Computed values

Ti6AlCdP (P-62c) by rMS-RPBEl → volume of the conventional unit cell (18 atoms) 304.7 Å³
Zr9Cr4Fe (P63/mmc) by GGA-PBE → volume of the conventional unit cell 525.8 Å³, number of atoms in the cell 28
Cu₃Au (Pmm2) by AM05 → volume of the conventional unit cell (Z = 1) 51.82 Å³, volume per atom 12.96 Å³
Ga₆SbAs₅ (P3m1) by SevenNet-l3i5 (machine-learned potential) → volume of the conventional unit cell 296.8 Å³, number of formula units Z 1
Ga₂TlRbCl₈ (R3̄) by r²SCAN+rVV10 → volume of the conventional unit cell (hexagonal axes) 1047 Å³, number of formula units Z 3
CaNiSn (P4/nmm) by OFR2 → volume of the conventional unit cell (Z = 2) 131.3 Å³
ScCaSe₂ (P4/mmm) by SCAN+rVV10 → volume of the conventional unit cell 90.98 Å³, number of formula units Z 1
ZnBa₂SeO₆ (Fm3̄m) by PET-OMat-S (machine-learned potential) → volume of the conventional unit cell (40 atoms) 531.0 Å³